Formula & Space group & System & Theory & Remark & Surface formation energy [J/m²] \\
\hline
cuprous phosphate (Cu3PO4) & P-3m1 & (10-12) surface plane, terminated by 2 O (out of Cu2O2), with Cu, P, a half layer of O, 2 Cu (out of Cu2O2) and O beneath & DFT-r2SCAN & - & 0.40 \\
GaErO3 & P63cm & (21-30) surface plane & DFT-r2SCAN & - & 1.12 \\
Rh2Fe2H & Cmce & (001) surface plane & DFT-r2SCAN & - & 1.24 \\
cubic double perovskite barium magnesium tungstate & - & (110) surface plane & DFT-r2SCAN & - & 1.16 \\
Zr2ScN3 & Pnma & (101) surface plane & DFT-r2SCAN & - & 1.87 \\
RhMnHf2 & P4/mmm & (110) surface plane, 6.7 Å thick & PET-OMat-S (machine-learned potential) & - & 2.05 \\
Cd4Se3Te & R3m & (11-20) surface, 6.6 Å film & DFT-PBEsol & - & 0.33 \\
Ni7Ta6 & R-3m & (10-11) surface plane & DFT-r2SCAN & - & 2.81 \\
Nb2Li4O5 & Cmmm & (110) surface plane & DFT-r2SCAN & - & 0.63 \\
WSnBa2O6 & R-3 & (10-11) surface plane & DFT-r2SCAN & perhaps lowered by a distortion & 0.23 \\
L1₂-ordered AgPd3 & - & (111) surface plane, 6.8 Å thick & SevenNet-0 (machine-learned potential) & - & 1.24 \\
HgMgS2 & P-4m2 & (112) surface plane, HgMgS2-terminated, with HgMgS2 beneath & DFT-r2SCAN & - & 0.45 \\
MgSnB2O6 & R-3 & (10-17) surface plane & DFT-r2SCAN & - & 1.14 \\
GaSc3C & Pm-3m & (100) surface plane & DFT-r2SCAN & - & 1.58 \\
SnZr3N & Cmcm & (010) surface plane & DFT-r2SCAN & - & 1.70 \\
Pd7P3 & R-3 & (11-20) surface plane, terminated by 2 Pd, with P beneath & DFT-r2SCAN & - & 1.10 \\
SnZrO4 & C2/c & (010) surface plane, 10.6 Å thick & HISS & doubtful: it includes the strain energy of another functional's geometry & 0.85 \\
Be2MgTe3 & Cmc21 & (310) surface plane & DFT-r2SCAN & - & 0.35 \\
Os5Ta3ZrSc & R3m & (0001) surface plane & DFT-r2SCAN & - & 2.41 \\
InCuLi2 & F-43m & (110) surface plane & DFT-r2SCAN & - & 0.87 \\
LiInP2O7 & P21 & (001) surface, ending in half a plane of O over PO, half a plane of O and O & DFT-r2SCAN & - & 1.02 \\
HgMgTe2 & I-42d & (001) surface plane & r2SCAN+rVV10 & - & 0.40 \\
TaTiLuO6 & P21/c & (113) surface plane & DFT-r2SCAN & - & 1.24 \\
Ni5S8 & F-43m & (311) surface plane, spin polarization neglected & DFT-PBEsol & - & 0.60 \\
GaNb & I41/amd & (001) surface plane, 19.7 Å thick & PET-OMat-S (machine-learned potential) & - & 1.95 \\
Pt6Si5 & P21/m & (103) surface plane & DFT-r2SCAN & - & 1.57 \\
AuIn6Bi2 & P2/m & (110) surface, 7.6 Å film & MS1 & doubtful: it includes the strain energy of another functional's geometry & 0.35 \\
titanium(III) borate (TiBO3) & C2/c & (10-1) surface plane, O-terminated, with TiBO beneath & r2SCAN+U & - & 0.96 \\
Rb4Zr6CCl18 & C2/m & (010) surface, ending in Cl over 2 Cl & r2SCAN+rVV10 & - & 0.19 \\
CdBa2 & I4/mmm & (110) surface plane, 14.8 Å thick & DFT-r2SCAN & - & 0.39 \\
GaSrBa2 & P4/mmm & (110) surface plane, 5.8 Å thick & DFT-PBEsol & - & 0.43 \\
ferruccite (NaBF4) & Cmcm & (100) surface, 10.2 Å film & DFT (LDA) & doubtful: it includes the strain energy of another functional's geometry & 0.19 \\